Calculated properties

C₈H₁₂O₄ (No. 2) by HSE06+D3(BJ) → cell volume (Z = 1) 195.6 Å³, volume per atom 8.150 Å³
La5P4As (Immm) by PBEsol → cell volume 540.9 Å³, number of formula units Z 2